rVV10 run on As2SSe2 (R-3m) finished: volume of the unit cell (hexagonal axes, 15 atoms) = 347.5 Å³
PBE+U run on EuCu4Al8 (I4/mmm) finished: volume of the unit cell = 409.8 Å³, number of atoms in the cell = 26
r2SCAN+rVV10 run on Ti3Te2 (I4/mmm) finished: volume of the unit cell = 220.5 Å³, number of formula units Z = 2
DFT (PBEsol) run on SrMgZnAuGa2 (C2/m) finished: volume of the unit cell (24 atoms) = 496.5 Å³